We ran r2SCAN+rVV10 on the (11-20) surface plane of Cd5F2H7MnO11 (space group P3m1) (no spin) and found that its γ_surf is 0.47 J/m2.

We ran DFT (r2SCAN) on the (100) surface plane of IrPSb (space group P21/c) (top layer Sb, then Ir) and found that its γ_surf is 1.25 J/m2.

When the (0001) surface plane of Hf3N4Y (space group R-3m) is calculated with DFT (r2SCAN), the γ_surf is 2.24 J/m2.

When the (100) surface plane of BaCaSb (space group P4/nmm) (12.3 Å film) is calculated with DFT (PBEsol), the γ_surf is 0.50 J/m2.

When the (100) surface plane of GeMg2NiSiZn (space group Pmm2) (no spin) is calculated with DFT (r2SCAN), the γ_surf is 1.05 J/m2.

We ran r2SCAN+SOC on the (001) surface of Pd2Au2AgCu2 (space group C2/m) (17.7 Å film) and found that its γ_surf is 1.48 J/m2.

When the (100) surface plane of Be16CaTe32Zn15 (space group I-4m2) is calculated with DFT (r2SCAN) (remark: perhaps lowered by a distortion), the γ_surf is 0.46 J/m2.

When the (110) surface of TaMo8 (space group I4/mmm) (13.3 Å film) is calculated with DFT (PBEsol), the γ_surf is 3.16 J/m2.